Calculated properties

[DFT (r2SCAN)] LaAg2In (P63/mmc): In 5s PDOS per atom integrated over occupied states = 1.3, indium 5s band centre (filled states only, Fermi level at zero) = -5.64 eV, In 5p PDOS per atom integrated over occupied states = 2.4, indium 5p band centre (filled states only, Fermi level at zero) = -2.00 eV
[AM05] Hf2N2Se (No. 164): average volume per atom = 14.6 A^3/atom